DFT results

crystal & space group & method & remark & result \\
\hline
tetragonal SbCl$_4$F & I$\bar{4}$ & r2SCAN+rVV10 & - & unit cell volume (48 atoms) 1270 Å³ \\
orthorhombic AlCuTa & Imma & HISS & - & unit cell volume 172.3 Å³; number of atoms in the cell 12 \\
NaCl-type BaO & - & r2SCAN0 & - & unit cell volume 168.3 Å³; number of formula units Z 4 \\
rhombohedral In$_6$BP$_2$Sb$_5$ & R3m & PBEsol & - & unit cell volume (hexagonal axes, 42 atoms) 1258 Å³ \\
hcp Hf & - & PET-OMAD-S (machine-learned potential) & - & unit cell volume (2 atoms) 43.43 Å³; volume per atom 21.72 Å³ \\
Ga7AlP3As5 & Cm & PBEsol & - & unit cell volume (32 atoms) 695.3 Å³; volume per atom 21.73 Å³ \\
rhombohedral SrK$_3$Rb$_3$I$_8$ & R$\bar{3}$m & r2SCAN+rVV10 & - & unit cell volume (hexagonal axes, 45 atoms) 2170 Å³; volume per atom 48.22 Å³ \\
tetragonal CaBaTe$_2$ & P4/mmm & HSE06 & - & unit cell volume 154.6 Å³; number of formula units Z 1 \\
trigonal Au$_2$Ag & P$\bar{3}$m1 & r²SCAN & - & unit cell volume (Z = 1) 52.32 Å³ \\
Ta2IrCo2 & P4/mbm & PET-OMat-S (machine-learned potential) & - & unit cell volume 141.1 Å³; number of formula units Z 2; volume per atom 14.11 Å³ \\
tetragonal SnCdRb$_2$Te$_4$ & I$\bar{4}$2m & PET-OMAD-S (machine-learned potential) & - & unit cell volume (16 atoms) 562.7 Å³ \\
trigonal Sn$_4$Cu$_3$Au & P$\bar{3}$m1 & PBE & - & unit cell volume 163.2 Å³; number of atoms in the cell 8; volume per atom 20.40 Å³ \\
tetragonal Mg$_2$SiGeSb$_4$ & I$\bar{4}$ & SevenNet-l3i5 (machine-learned potential) & - & unit cell volume 514.3 Å³; number of atoms in the cell 16 \\
HfCoNiSi2 & I-4m2 & vdW-DF-cx & doubtful & unit cell volume (Z = 2) 133.4 Å³ \\
orthorhombic KClO$_2$ & Cmcm & r²SCAN & - & unit cell volume (Z = 4) 285.6 Å³ \\
Au3AlGa2O6 & C2/m & HSE06 & - & unit cell volume 281.4 Å³; number of formula units Z 2; volume per atom 11.73 Å³ \\
β-Ge$_3$N$_4$ & - & PET-MAD-S 1.6+D3(BJ) (machine-learned potential) & - & unit cell volume 171.1 Å³; number of atoms in the cell 14 \\
IrBi2 & Pa-3 & r²SCAN & - & unit cell volume 298.6 Å³; number of atoms in the cell 12 \\
cubic ZnNi$_2$Sb & Fm$\bar{3}$m & HSE06 & - & unit cell volume (16 atoms) 218.0 Å³ \\
SrAu6Ge & R-3m & PBEsol & - & unit cell volume (hexagonal axes) 515.6 Å³; number of atoms in the cell 24 \\
monoclinic NbTaIn$_2$O$_8$ & P2 & PET-MAD-S 1.6 (machine-learned potential) & - & unit cell volume 144.4 Å³; number of formula units Z 1 \\
monoclinic MoTaC$_2$ & C2/m & PET-MAD-S 1.6 (machine-learned potential) & - & unit cell volume 258.7 Å³; number of formula units Z 6; volume per atom 10.78 Å³ \\
CsCeMnO3 & Cmcm & r2SCAN+U & - & unit cell volume 488.4 Å³; number of atoms in the cell 24 \\
rhombohedral HfPbO$_2$ & R3m & PBEsol & - & unit cell volume (hexagonal axes, Z = 3) 217.3 Å³ \\